DFT results

## orthorhombic CaCu intermetallic (No. 63)
r2SCAN-L results
unit cell volume: 188.4 Å³
number of atoms in the cell: 8
volume per atom: 23.55 Å³

## monoclinic Cs<sub>2</sub>NaVO<sub>4</sub> (cesium sodium vanadium oxide) (No. 11)
r2SCAN+rVV10 results
cell volume V (16 atoms): 301.9 Å³
volume per atom: 18.87 Å³

## tetragonal Sc<sub>2</sub>ZrGaN (scandium zirconium gallium nitride) (No. 123)
r2SCAN results
conventional cell volume: 84.29 Å³
number of atoms in the cell: 5

## orthorhombic ScInSe<sub>3</sub> (scandium indium selenide) (No. 36)
r2SCAN+rVV10 results
unit-cell volume (20 atoms): 531.2 Å³

## cubic HfPbO<sub>3</sub>
PET-OMAD-S (machine-learned potential) results
unit cell volume: 69.38 Å³
number of atoms in the cell: 5
volume per atom: 13.88 Å³

## BeMn3Te4 (P-4m2)
PBEsol results
volume of the conventional unit cell: 219.3 Å³
number of formula units Z: 1

## orthorhombic NiPd<sub>8</sub>In<sub>5</sub> intermetallic (No. 38)
MACE-MPA-0 (machine-learned potential) results
volume of the conventional unit cell: 475.2 Å³
number of atoms in the cell: 28

## tetragonal PtZnAg<sub>2</sub> intermetallic (No. 99)
MACE-MPA-0 (machine-learned potential) results
volume of the unit cell (Z = 1): 65.53 Å³

## Zr2Ti3Ir (R-3m)
MS-PBEl results
conventional cell volume (hexagonal axes, Z = 3): 330.1 Å³

## tetragonal CaZr<sub>2</sub>Pt<sub>2</sub> intermetallic (No. 139)
r2SCAN+SOC results
unit cell volume (10 atoms): 230.0 Å³
volume per atom: 23.00 Å³

## tetragonal KGaS<sub>2</sub> (potassium gallium sulfide) (No. 122)
PBEsol results
volume of the unit cell: 395.6 Å³
number of atoms in the cell: 16
volume per atom: 24.73 Å³

## orthorhombic Ba<sub>3</sub>SrBi<sub>2</sub> intermetallic (No. 71)
PET-OMat-S (machine-learned potential) results
unit cell volume (12 atoms): 543.7 Å³

## trigonal MoZrGeS<sub>6</sub> (No. 156)
rVV10 results
cell volume V (9 atoms): 183.9 Å³

## monoclinic AlGa<sub>2</sub>InSb<sub>2</sub>As<sub>2</sub> (No. 8)
r2SCAN results
cell volume V: 435.3 Å³
number of formula units Z: 2
volume per atom: 27.21 Å³

## cubic KLi<sub>2</sub>As (potassium lithium arsenide) (No. 225)
PBE results
cell volume (16 atoms): 321.1 Å³

## tetragonal TaPd intermetallic (No. 129)
r2SCAN results
cell volume (4 atoms): 65.56 Å³